Simulation summary

monoclinic Ba5Ta2O11 (C2/c), CB electrons | r2SCAN + spin-orbit coupling | 300 K Seebeck coefficient when doped to 1e+18 carriers per cubic centimeter -595 μV K⁻¹ | 300 K Seebeck coefficient when doped to 1e+19 carriers per cubic centimeter -397 μV K⁻¹ | 300 K Seebeck coefficient when doped to 1e+20 carriers per cubic centimeter -203 μV K⁻¹ | 300 K Seebeck coefficient when doped to 1e+21 carriers per cubic centimeter -55 μV K⁻¹
orthorhombic C4H6ClLiN2 (Pca2_1), p-type transport | HSE06 + spin-orbit coupling | 300 K Seebeck coefficient when doped to 1e+18 carriers per cubic centimeter 712 μV K⁻¹ | 300 K Seebeck coefficient when doped to 1e+19 carriers per cubic centimeter 513 μV K⁻¹ | 300 K Seebeck coefficient when doped to 1e+20 carriers per cubic centimeter 314 μV K⁻¹ | 300 K Seebeck coefficient when doped to 1e+21 carriers per cubic centimeter 107 μV K⁻¹
rhombohedral cadmium monoxide (R3m), p-type transport | r2SCAN + spin-orbit coupling (remark: The undoped crystal's own electrons and holes change the coefficient by 10 μV/K or more up to 10¹⁹ per cm³ at 300 K, up to 10²⁰ at 600 K and up to 10²⁰ at 900 K, and the second set's often at heavier doping and lower temperature too. Those values, of which some even have their sign reversed, hang on the gap, and on giving electrons and holes the same relaxation time. r2SCAN usually makes a gap too narrow. HSE06 gives these bands a gap of 1.05 eV) | 300 K Seebeck coefficient when doped to 1e+18 carriers per cubic centimeter -114 μV K⁻¹ | 300 K Seebeck coefficient when doped to 1e+19 carriers per cubic centimeter 337 μV K⁻¹ | 300 K Seebeck coefficient when doped to 1e+20 carriers per cubic centimeter 235 μV K⁻¹ | 300 K Seebeck coefficient when doped to 1e+21 carriers per cubic centimeter 93 μV K⁻¹
monoclinic ordered AgInSe1.5S0.5 (C2), p-type transport | r2SCAN + spin-orbit coupling (remark: The undoped crystal's own electrons and holes change the coefficient by 10 μV/K or more up to 10¹⁸ per cm³ at 600 K and up to 10¹⁹ at 900 K, and the second set's often at heavier doping and lower temperature too. Those values, of which some even have their sign reversed, hang on the gap, and on giving electrons and holes the same relaxation time. r2SCAN usually makes a gap too narrow. HSE06 gives these bands a gap of 1.15 eV) | 300 K Seebeck coefficient when doped to 1e+18 carriers per cubic centimeter 442 μV K⁻¹ | 300 K Seebeck coefficient when doped to 1e+19 carriers per cubic centimeter 258 μV K⁻¹ | 300 K Seebeck coefficient when doped to 1e+20 carriers per cubic centimeter 129 μV K⁻¹ | 300 K Seebeck coefficient when doped to 1e+21 carriers per cubic centimeter 61 μV K⁻¹
cubic Bi2Mg6AsN (Fm-3m), p-type transport | r2SCAN + spin-orbit coupling (remark: The undoped crystal's own electrons and holes change the coefficient by 10 μV/K or more up to 10¹⁸ per cm³ at 600 K and up to 10¹⁹ at 900 K, and the second set's often at heavier doping and lower temperature too. Those values, of which some even have their sign reversed, hang on the gap, and on giving electrons and holes the same relaxation time. r2SCAN usually makes a gap too narrow. HSE06 gives these bands a gap of 0.39 eV) | 300 K Seebeck coefficient when doped to 1e+18 carriers per cubic centimeter 390 μV K⁻¹ | 300 K Seebeck coefficient when doped to 1e+19 carriers per cubic centimeter 203 μV K⁻¹ | 300 K Seebeck coefficient when doped to 1e+20 carriers per cubic centimeter 70 μV K⁻¹ | 300 K Seebeck coefficient when doped to 1e+21 carriers per cubic centimeter 53 μV K⁻¹
low-temperature monoclinic BaBiO3 (P21/c), holes | r2SCAN + spin-orbit coupling (remark: The undoped crystal's own electrons and holes change the coefficient by 10 μV/K or more up to 10¹⁸ per cm³ at 300 K, up to 10²⁰ at 600 K and up to 10²⁰ at 900 K, and the second set's often at heavier doping and lower temperature too. Those values, of which some even have their sign reversed, hang on the gap, and on giving electrons and holes the same relaxation time. r2SCAN usually makes a gap too narrow. HSE06 gives these bands a gap of 0.60 eV) | 300 K Seebeck coefficient when doped to 1e+18 carriers per cubic centimeter 432 μV K⁻¹ | 300 K Seebeck coefficient when doped to 1e+19 carriers per cubic centimeter 439 μV K⁻¹ | 300 K Seebeck coefficient when doped to 1e+20 carriers per cubic centimeter 244 μV K⁻¹ | 300 K Seebeck coefficient when doped to 1e+21 carriers per cubic centimeter 67 μV K⁻¹
monoclinic Mg3Te2Se (Cc), CB electrons | r2SCAN + spin-orbit coupling | 300 K Seebeck coefficient when doped to 1e+18 carriers per cubic centimeter -291 μV K⁻¹ | 300 K Seebeck coefficient when doped to 1e+19 carriers per cubic centimeter -121 μV K⁻¹ | 300 K Seebeck coefficient when doped to 1e+20 carriers per cubic centimeter -78 μV K⁻¹
hexagonal PbAgLa (P6_3mc), p-type transport | r2SCAN + spin-orbit coupling (remark: The undoped crystal's own electrons and holes change the coefficient by 10 μV/K or more up to 10²⁰ per cm³ at 300 K, up to 10²⁰ at 600 K and up to 10²⁰ at 900 K, and the second set's often at heavier doping and lower temperature too. Those values, of which some even have their sign reversed, hang on the overlap, and on giving electrons and holes the same relaxation time. r2SCAN can close a real gap) | 300 K Seebeck coefficient when doped to 1e+18 carriers per cubic centimeter -39 μV K⁻¹ | 300 K Seebeck coefficient when doped to 1e+19 carriers per cubic centimeter -38 μV K⁻¹ | 300 K Seebeck coefficient when doped to 1e+20 carriers per cubic centimeter -10 μV K⁻¹ | 300 K Seebeck coefficient when doped to 1e+21 carriers per cubic centimeter 29 μV K⁻¹
monoclinic ordered CuAlTe1.5S0.5 (C2), CB electrons | r2SCAN + spin-orbit coupling | 300 K Seebeck coefficient when doped to 1e+18 carriers per cubic centimeter -314 μV K⁻¹ | 300 K Seebeck coefficient when doped to 1e+19 carriers per cubic centimeter -139 μV K⁻¹ | 300 K Seebeck coefficient when doped to 1e+20 carriers per cubic centimeter -60 μV K⁻¹
AgZnAsS3 (Cc), holes | r2SCAN + spin-orbit coupling | 300 K Seebeck coefficient when doped to 1e+18 carriers per cubic centimeter 608 μV K⁻¹ | 300 K Seebeck coefficient when doped to 1e+19 carriers per cubic centimeter 411 μV K⁻¹ | 300 K Seebeck coefficient when doped to 1e+20 carriers per cubic centimeter 222 μV K⁻¹ | 300 K Seebeck coefficient when doped to 1e+21 carriers per cubic centimeter 84 μV K⁻¹
Cd3BeS4 (I-42m), electrons | r2SCAN + spin-orbit coupling | 300 K Seebeck coefficient when doped to 1e+18 carriers per cubic centimeter -293 μV K⁻¹ | 300 K Seebeck coefficient when doped to 1e+19 carriers per cubic centimeter -121 μV K⁻¹ | 300 K Seebeck coefficient when doped to 1e+20 carriers per cubic centimeter -32 μV K⁻¹
tetragonal ordered MgSe0.2S0.8 (I4/mmm), CB electrons | r2SCAN + spin-orbit coupling | 300 K Seebeck coefficient when doped to 1e+18 carriers per cubic centimeter -455 μV K⁻¹ | 300 K Seebeck coefficient when doped to 1e+19 carriers per cubic centimeter -261 μV K⁻¹ | 300 K Seebeck coefficient when doped to 1e+20 carriers per cubic centimeter -91 μV K⁻¹ | 300 K Seebeck coefficient when doped to 1e+21 carriers per cubic centimeter -25 μV K⁻¹
tetragonal MoCu2Te4 (I-42m), p-type transport | HSE06 + spin-orbit coupling | 300 K Seebeck coefficient when doped to 1e+18 carriers per cubic centimeter 450 μV K⁻¹ | 300 K Seebeck coefficient when doped to 1e+19 carriers per cubic centimeter 257 μV K⁻¹ | 300 K Seebeck coefficient when doped to 1e+20 carriers per cubic centimeter 106 μV K⁻¹ | 300 K Seebeck coefficient when doped to 1e+21 carriers per cubic centimeter 38 μV K⁻¹
Mg2B24C (P-4n2), holes | HSE06 + spin-orbit coupling | 300 K Seebeck coefficient when doped to 1e+18 carriers per cubic centimeter 617 μV K⁻¹ | 300 K Seebeck coefficient when doped to 1e+19 carriers per cubic centimeter 421 μV K⁻¹ | 300 K Seebeck coefficient when doped to 1e+20 carriers per cubic centimeter 241 μV K⁻¹ | 300 K Seebeck coefficient when doped to 1e+21 carriers per cubic centimeter 81 μV K⁻¹
cubic Be3ZnTe4 (P-43m), p-type transport | r2SCAN + spin-orbit coupling | 300 K Seebeck coefficient when doped to 1e+18 carriers per cubic centimeter 453 μV K⁻¹ | 300 K Seebeck coefficient when doped to 1e+19 carriers per cubic centimeter 259 μV K⁻¹ | 300 K Seebeck coefficient when doped to 1e+20 carriers per cubic centimeter 98 μV K⁻¹ | 300 K Seebeck coefficient when doped to 1e+21 carriers per cubic centimeter 28 μV K⁻¹
orthorhombic barium dioxide (Cmce), p-type transport | HSE06 + spin-orbit coupling (remark: The holes are so heavy that they may hop rather than move in bands, which the calculation assumes) | 300 K Seebeck coefficient when doped to 1e+18 carriers per cubic centimeter 711 μV K⁻¹ | 300 K Seebeck coefficient when doped to 1e+19 carriers per cubic centimeter 513 μV K⁻¹ | 300 K Seebeck coefficient when doped to 1e+20 carriers per cubic centimeter 315 μV K⁻¹ | 300 K Seebeck coefficient when doped to 1e+21 carriers per cubic centimeter 119 μV K⁻¹